DFT (r2SCAN) predicts that In$_{2}$Pd$_{6}$Sb [No. 189] has a minimum palladium–antimony bond distance d$_{min}$ of 2.65 Å and a minimum palladium–indium bond distance d$_{min}$ of 2.67 Å.